Simulation summary

r²SCAN predicts that LaMgCu (P-62m) has an incompressibility of 50 GPa.
r²SCAN predicts that Ca2ZrTiSi2O10 (P-1) has a hole polaron coupling constant (Froehlich alpha) of 5.94 and a mean LO phonon frequency ωLO of 78 meV.
GGA-PBEsol predicts that Hf5Zn (P-62m) has an incompressibility of 110 GPa.
r²SCAN predicts that PrRu2Si2 (I4/mmm) has a C11 of 276 GPa, a C12 of 116 GPa, a C13 of 76.4 GPa, a C33 of 180 GPa, a C44 of 82.8 GPa and a C66 of 121 GPa.
GGA-PBEsol gives NaCaCdInBr6 (R3) an incompressibility of 25 GPa.
r²SCAN gives BaThV2O8 (P-3m1) an average electron effective mass of 2.50 m_0.
r²SCAN predicts that Ti2TaNbC4 (P2/m) has a reflectance dip wavelength of 610 nm and a reflectivity at the bottom of the spectral dip of 32 %.
r²SCAN predicts that TlY(SeO4)2 (C2/m) has an energy separation between the two highest valence bands of 0.31 eV.